EuFe2As2 (I4/mmm) by r²SCAN => Re(ε) at 633 nm 6.3, imaginary permittivity ε″ at 633 nm 19
MgRuSn (P4/nmm) by r²SCAN => Re(ε) at 633 nm 0.25, imaginary permittivity ε″ at 633 nm 17
AgAl7 (P-1) by r²SCAN => Re(ε) at 633 nm -37, imaginary permittivity ε″ at 633 nm 33
Ca2AgSn (P4/mmm) by r²SCAN => Re(ε) at 633 nm -5.0, imaginary permittivity ε″ at 633 nm 11
CaNiAl3 (P21/m) by r²SCAN => Re(ε) at 633 nm -4.1, imaginary permittivity ε″ at 633 nm 18
CeRu4B4 (I41/acd) by r²SCAN => Re(ε) at 633 nm 5.3, imaginary permittivity ε″ at 633 nm 32
In3Te2Se2 (C2/m) by r2SCAN+rVV10 => Re(ε) at 633 nm 7.7, imaginary permittivity ε″ at 633 nm 7.5
NaGe6As6 (C2/m) by r²SCAN => Re(ε) at 633 nm 12, imaginary permittivity ε″ at 633 nm 5.0
Y2RhAuAl4 (Amm2) by r²SCAN => Re(ε) at 633 nm -2.1, imaginary permittivity ε″ at 633 nm 22
La5Ga2Ge5 (C2/m) by r²SCAN => Re(ε) at 633 nm 2.1, imaginary permittivity ε″ at 633 nm 21
SrCuIn5 (P4/mmm) by r²SCAN => Re(ε) at 633 nm -23, imaginary permittivity ε″ at 633 nm 21
La7Ir3 (P63mc) by r²SCAN => Re(ε) at 633 nm -4.2, imaginary permittivity ε″ at 633 nm 15